{"formula": "zinc-blende BeSe", "xc": "r²SCAN", "computed bandgap energy [eV]": 3.13, "expt.": "band gap = 4.3 eV (adamantine, 300 K)"}
{"formula": "GeSi5", "sg": "No. 119", "case": "P = 4 GPa", "xc": "GGA-PBEsol", "lowest q = 0 optical phonon frequency ν_opt (minus sign if imaginary) [cm-1]": 99.67}
{"formula": "FeAlO3", "sg": "No. 148", "xc": "r2SCAN+U", "formation energy per atom [eV per atom]": -2.51}
{"formula": "Ba2BiNbO6", "sg": "No. 148", "xc": "r²SCAN", "remark": "without LO-TO splitting", "highest-frequency Γ mode without LO–TO splitting [cm-1]": 753}
{"formula": "ZnNiF5", "sg": "C2/c", "xc": "r2SCAN+U", "crystal density [g cm⁻³]": 4.47, "decomposition energy (negative if stable) [meV/atom]": 31}
{"formula": "La3Ta2N6", "sg": "No. 139", "xc": "r²SCAN", "crystal density [g cm⁻³]": 8.57, "cohesive energy E_c [eV per atom]": 6.77, "D(E_F) [per eV per atom]": 0.16}
{"formula": "NaCl-type AgI", "xc": "r2SCAN+rVV10, averaged at 300 K", "avg. m_h* [m_0]": 0.50}
{"formula": "perovskite MnVO3", "xc": "r²SCAN", "formation energy per atom [eV per atom]": -2.35}